First-principles data

formula, symmetry, lab value, functional, remark, magnetic moment [μB/atom]
AlZnAsS, R3m, -, HSE06+D3, -, 0.0
Ni3Mn2Si, P63/mmc, -, DFT-r2SCAN, -, 0.0
In2RuVO8, P2/c, -, DFT-r2SCAN, -, 0.0
CeZrF7, P21, -, r2SCAN+U, -, 0.1
CuBa2SbO6, I4/mmm, -, DFT-r2SCAN, -, 0.0
GdVO4, I41/amd, -, DFT-r2SCAN, -, 0.0
Ga2IrNi9, P4/mmm, -, DFT-r2SCAN, -, 0.4
Ga6Co5Mn, Immm, -, DFT-r2SCAN, -, 0.0
Fe3Al, Fm-3m, saturation moment per atom = 1.3 μB, DFT-r2SCAN, -, 1.9
ThFeRa2O6, Fm-3m, -, r2SCAN+U, -, 0.4
NpPaRb2Se4, P2/m, -, r2SCAN+rVV10, -, 0.0
Y2Ba3P4, P-1, -, DFT-r2SCAN, -, 0.0
C10H10Br2Cl4CoN2, P-1, -, r2SCAN+rVV10, -, 0.1
RbAc2US6, R3, -, r2SCAN+rVV10, -, 0.1
Pt9Ir3Tm4, Pm-3m, -, BEEF-vdW, 4f moments left out, 0.0
Cu2SiO4, R-3, -, r2SCAN+U, -, 0.0